Calculated properties

We ran HSE06 hybrid DFT on Ba2Bi2O2Se3 (space group C2/m) and found that its average distance from Ba to its 3 nearest neighbors is 2.619 angstrom.